DFT results

| formula | space group | case | method | remark | result | expt. |
|---|---|---|---|---|---|---|
| Mg2GeO4 | Fd-3m | - | SCAN0 | - | computed electronic band gap 6.32 eV | Mg2GeO4 (spinel, Fd-3m): optical gap 5.1 eV (film, spectroscopic ellipsometry) |
| Y$_2$ScZn | #99 | - | r²SCAN | - | mean atomic volume 26.0 Å3/atom | - |
| CrWN2 | Cm | - | OFR2 | - | density of states within about 0.4 eV of the Fermi energy 0.404 states/eV per atom; largest on-site spin moment 2.564 μ_B | - |
| CrAs$_2$ | #58 | - | GGA-PBEsol | not the ground state | magnetic moment per atom 0.67 μB per atom | - |
| LiTaSeS | P63mc | - | r²SCAN | - | energy above the hull (EAH) 8 meV atom⁻¹; crystal binding energy relative to isolated atoms 5.04 eV per atom; mass density 7.37 g/cm³; E$_{form}$ (SOC) -1.283 eV per atom | - |
| SrGa | #2 | - | r²SCAN | - | ε$_1$ at 633 nm -0.79; dielectric loss factor ε″ at 633 nm wavelength 19 | - |
| Ba$_4$Pt | #64 | - | r2SCAN+rVV10 | - | plasma frequency 1.47 eV; root mean square (RMS) electron velocity on the Fermi surface 2.86 ×10⁵ m/s; bulk resistivity × electron mean free path 71.2 ×10⁻¹⁶ Ω m²; plasma frequency along the direction where it is lowest 1.16 eV; largest principal value of ω$_p$ 1.87 eV; ρλ product along the best axis 49.0 ×10⁻¹⁶ Ω m² | - |
| Na$_3$CaPu$_2$S$_6$ | #12 | - | r²SCAN | - | saturation magnetization 0.37 T; spin polarization at the Fermi level 100 % | - |
| AgCuCdSiTe$_4$ | #82 | substitutional phosphorus impurity at the silicon site, growth conditions giving the lowest defect formation energy | r2SCAN+rVV10 with HSE06 band edges | - | charge-state +1 formation energy (E$_F$ at the VB maximum) 0.91 eV; charge-state 0 formation energy (E$_F$ at the VB maximum) 1.49 eV; charge-state -1 formation energy (E$_F$ at the VB maximum) 2.45 eV | - |
| Na$_2$CdSnSe$_2$S$_2$ | #5 | - | r2SCAN+rVV10 | - | 4d orbital population per Cd atom (occupied states) 10; DOS-weighted average of E − E$_{VBM}$ over occupied Cd 4d states -7.63 eV; 5s orbital population per Sn atom (occupied states) 1.2; DOS-weighted average of E − E$_{VBM}$ over occupied Sn 5s states -7.86 eV; 5p orbital population per Sn atom (occupied states) 2.0; 4p orbital population per Se atom (occupied states) 4.9 | - |
| Cs$_3$AgZnGaSb$_3$ | #174 | - | r2SCAN+rVV10 | - | mean atomic volume 36.3 Å3/atom | - |
| O$_{0.6667}$Hf$_{0.1667}$Si$_{0.1667}$ glass | - | substitutional tantalum impurity at the hafnium site | HSE | this method missed its lab check; a learned potential made the glass | site-to-site standard deviation of the vertical transition level (0 → +1) relative to the valence band maximum 0.51 eV; site-to-site standard deviation of the vertical transition level (-1 → 0) relative to the valence band maximum 1.07 eV | - |
| Li2AuIn | F-43m | electrons | HSE06 + SOC | - | thermopower at 900 K for a doping level of 1e+18 cm⁻³ -1 uV/K; thermopower at 900 K for a doping level of 1e+19 cm⁻³ -1 uV/K; thermopower at 900 K for a doping level of 1e+20 cm⁻³ -1 uV/K; thermopower at 900 K for a doping level of 1e+21 cm⁻³ 0 uV/K | - |
| YbBiO$_4$ | #141 | - | HSE | doubtful: the cell is unstable against strain in DFT | isotropic shear modulus μ (Hill approximation) 29.86 GPa; polycrystalline Young's modulus (Hill) 83.22 GPa; stiffness matrix element C11 209.9 GPa; stiffness matrix element C12 58.29 GPa; stiffness matrix element C13 92.83 GPa; stiffness matrix element C33 295.9 GPa | - |
| Y2Sc2Zr2BeB11 | P-6m2 | spin-orbit: if heavy | r2SCAN with the coupling to phonons | - | Sommerfeld coefficient γ (r2SCAN, SOC-corrected where applicable) 16.35 mJ/(mol K²) | - |
| In5GaBi2 | Pbam | - | r2SCAN+rVV10 | - | ε$_1$ at 633 nm -38; dielectric loss factor ε″ at 633 nm wavelength 29 | - |
| CsSrF$_3$ | #221 | - | r²SCAN | - | average net Bader charge per Cs atom 0.91 e; average net Bader charge per Sr atom 1.69 e; average net Bader charge per F atom -0.87 e | - |
| RbKAgP | #11 | - | r2SCAN+rVV10 shifted to the HSE06 gap | - | computed absorption onset relative to the band gap 0.31 eV; direct optical absorption onset E$_{onset}$ at 10 μm⁻¹ 2.38 eV; α$_{dir}$(589 nm) 0.48 per μm; ideal solar cell efficiency for a 0.5 μm thick absorber with direct absorption only 18.8 % | - |
| Mn$_2$SiO$_4$ | #62 | - | r2SCAN+U | - | r.m.s. amplitude of vibration of oxygen parallel to the a axis at 298 K 0.089 Å; b-axis RMS displacement of O at 298 K 0.086 Å; r.m.s. amplitude of thermal vibration of O along the c-axis at T = 298 K 0.076 Å | - |
| CsHgBr3 | P3121 | - | r2SCAN+rVV10 | - | hydrostatic pressure coefficient of the energy gap -469 meV/GPa; computed hydrostatic deformation potential of the gap (dE_g/dlnV) 7.12 eV; computed dE_g^dir/d ln V 5.32 eV; incompressibility K 15.2 GPa | - |
| Cs$_2$LiMnO$_4$ | #36 | - | r2SCAN+U | - | mass density 4.39 g/cm³; signed distance to the hull of all other phases (positive above) -2 meV atom⁻¹ | - |
| MgZr$_3$N | #221 | - | r²SCAN | - | single-crystal elastic constant C11 224 GPa; single-crystal elastic constant C12 87.1 GPa; single-crystal elastic constant C44 70.5 GPa | - |
| Fe4Ni | I4/m | double counting: fixed, bands: r2scan, kelvin: 600 | r2SCAN+DMFT at 600 K with a fixed double counting | - | magnetic-ion share of the DMFT DOS at the gap edge where that share is smaller (0 if gapless or if a wide band sets the gap) 0.00 %; mean persistent Fe moment (DMFT) 1.89 μ_B | - |
| Ag$_2$F$_8$RuSr | P2/m, monoclinic | - | r²SCAN | - | ω$_{max}$ 623 cm⁻¹; highest zone-center longitudinal optical phonon frequency 623 cm⁻¹; average phonon frequency 234 cm⁻¹; equivalent Debye temperature for the first phonon frequency moment 449 K; widest gap in the phonon density of states 115 cm⁻¹; phonon zero-point energy E$_{ZP}$ 43.5 meV atom⁻¹ | - |
| V$_4$Mo$_2$Ge$_3$C$_3$ | #15 | - | r²SCAN | - | vanadium 3d density of states at the Fermi energy per eV per vanadium atom 1.24; molybdenum 4d density of states at the Fermi energy per eV per molybdenum atom 0.93; germanium 4s density of states at the Fermi energy per eV per germanium atom 0.044; germanium 4p density of states at the Fermi energy per eV per germanium atom 0.21; carbon 2p density of states at the Fermi energy per eV per carbon atom 0.086 | - |
| BaSi$_2$P$_2$ | #105 | substitutional germanium impurity at the phosphorus site | r2SCAN with HSE06 band edges | - | 0–0 transition energy for electron capture starting from charge state 0 0.73 eV; relaxation energy E$_{rel}$ (electron capture, initial charge 0) 0.20 eV; mean phonon energy of the q → q − 1 electron-capture transition with q = 0 27 meV; lower bound on the Huang–Rhys factor S for electron capture in charge state 0 7.5; classical electron capture barrier for charge state 0 0.35 eV; peak photon energy emitted if electron capture by the 0 charge state is radiative 0.53 eV | - |
| CeCoFe$_2$O$_6$ | #34 | - | r2SCAN+U | - | energy above the hull (EAH) 190 meV atom⁻¹; mass density 5.62 g/cm³ | - |
| SrAgGa | #12 | - | r²SCAN | - | absorptive part of the interband relative permittivity at 0.5 eV 37; absorptive part of the interband relative permittivity at 0.75 eV 32; absorptive part of the interband relative permittivity at 1 eV 34; absorptive part of the interband relative permittivity at 1.25 eV 26; absorptive part of the interband relative permittivity at 1.5 eV 22; absorptive part of the interband relative permittivity at 2 eV 16 | - |
| amorphous SiO2 | - | holes trapped by the film itself | HSE | this method missed its lab check; a learned potential made the glass; HSE06 spreads holes too much in silica | site-to-site standard deviation of the vertical transition level (+1 → 0) relative to the valence band maximum 0.39 eV | - |
| CaIr2Al10 | Cmcm | - | r²SCAN | - | plasma frequency 2.58 eV; root mean square (RMS) electron velocity on the Fermi surface 5.32 ×10⁵ m/s; bulk resistivity × electron mean free path 41.7 ×10⁻¹⁶ Ω m²; plasma frequency along the direction where it is lowest 2.35 eV; largest principal value of ω$_p$ 2.77 eV; ρλ product along the best axis 37.4 ×10⁻¹⁶ Ω m² | - |
| Cs$_4$BeBi$_2$ | #166 | - | PET-OMat-S+D3(BJ) (machine-learned potential) | - | bulk elastic modulus 10 GPa | - |
| fluornatrocoulsellite (Na$_3$CaMg$_3$AlF$_{14}$) | - | T/K = 300 | r²SCAN | - | cubic anharmonic force as a percentage of the harmonic force at classical thermal displacements 18; 100 × τ$_{4ph}$⁻¹/τ$_{total}$⁻¹ for heat-carrying modes 28; tunnelling contribution as a percentage of thermal conductivity 40 | - |